HfTiN (Cmmm) by PET-OMat-S (machine-learned potential) -> unit cell volume (Z = 4) 167.4 Å³
Ca2SrBr6 (P-31m) by DFT-PBE -> cell volume (Z = 1) 359.1 Å³
Pb3SnSe2Te2 (Cmmm) by DFT-r2SCAN -> conventional cell volume (Z = 2) 506.6 Å³
VTaZrSi6 (P2) by DFT-PBEsol -> cell volume (Z = 1) 129.0 Å³
PtBrCl (P21/c) by HSE06+D3 -> conventional cell volume 289.7 Å³, number of atoms in the cell 12
MgGa2SnAs4 (I-42m) by DFT-PBEsol -> cell volume (16 atoms) 402.8 Å³
Al2Sr3As4 (C2/c) by DFT-PBEsol -> unit cell volume (Z = 4) 950.6 Å³
Ga2InNAs2 (P3m1) by PET-OMAD-S (machine-learned potential) -> cell volume 122.0 Å³, number of formula units Z 1, volume per atom 20.33 Å³
SnCd4Se4Te (R3m) by optPBE-vdW -> cell volume (hexagonal axes, 30 atoms) 774.8 Å³
HfCdAg2S2Te2 (Fmm2) by HISS -> cell volume V 924.3 Å³, number of formula units Z 4, volume per atom 28.88 Å³
Ga2AgY6 (Immm) by DFT-r2SCAN -> unit cell volume 976.0 Å³, number of atoms in the cell 36
zinc tin trioxide (R32) by PET-OMAD-S (machine-learned potential) -> unit cell volume (hexagonal axes) 341.9 Å³, number of formula units Z 6
PdTa8 (I4/mmm) by PET-MAD-S 1.6 (machine-learned potential) -> volume of the unit cell 316.7 Å³, number of atoms in the cell 18
Hf3ZrRh2 (P4/mmm) by vdW-DF2 -> cell volume (6 atoms) 121.5 Å³
Al3In3N2Sb4 (P3m1) by PET-MAD-S 1.6 (machine-learned potential) -> cell volume 300.1 Å³, number of formula units Z 1, volume per atom 25.01 Å³
Be16NiTa2 (R3m) by DFT-r2SCAN -> unit cell volume (hexagonal axes) 504.4 Å³, number of atoms in the cell 57
Sn2ZrBa3O9 (P4/mmm) by DFT-PBE -> conventional cell volume (Z = 1) 221.5 Å³, volume per atom 14.77 Å³
WTiO5 (Amm2) by PET-OMAD-S (machine-learned potential) -> volume of the conventional unit cell (14 atoms) 180.5 Å³, volume per atom 12.90 Å³
Au3In3N2As2 (P4mm) by DFT-PBE -> volume of the unit cell (10 atoms) 206.4 Å³
GeTi2O6 (C2) by SevenNet-0 (machine-learned potential) -> unit-cell volume 331.1 Å³, number of formula units Z 2
Ag2BiCu4O8 (I4/mmm) by DFT-r2SCAN -> unit cell volume 432.3 Å³, number of formula units Z 2
PdLaSb2 (P4/nmm) by r²SCAN+rVV10 -> volume of the conventional unit cell (Z = 2) 204.9 Å³, volume per atom 25.61 Å³
Ag2PdMg5 (Pbam) by DFT-r2SCAN -> unit cell volume (Z = 2) 293.6 Å³
B2NAs (Cm) by MACE-MPA-0 (machine-learned potential) (remark: doubtful: it relaxed to a cell whose proportions differ from the given one's by over 8%) -> unit cell volume 88.35 Å³, number of atoms in the cell 8
Bi2I3Cl3 (C2/c) by r²SCAN+rVV10 -> conventional cell volume 1211 Å³, number of atoms in the cell 32
elemental tin (P63/mmc) by DFT-PBEsol -> cell volume V 277.0 Å³, number of atoms in the cell 8, volume per atom 34.62 Å³
rock-salt AgBr (Fm-3m) by DFT-r2SCAN -> unit cell volume (Z = 4) 193.6 Å³
Ga4Co3Mn (P4/mmm) by DFT-r2SCAN -> unit cell volume 97.52 Å³, number of formula units Z 1
Sb (I41/amd) by DFT-PBEsol -> unit cell volume 112.8 Å³, number of atoms in the cell 4, volume per atom 28.20 Å³
Zn2Cu7Mg3 (R-3m) by DFT-r2SCAN -> conventional cell volume (hexagonal axes, Z = 3) 510.1 Å³
RuLaSi (P4/nmm) by DFT-r2SCAN -> unit cell volume (Z = 2) 129.7 Å³
Ga2Mo3N6 (P63/mcm) by DFT-r2SCAN -> cell volume 222.9 Å³, number of atoms in the cell 22, volume per atom 10.13 Å³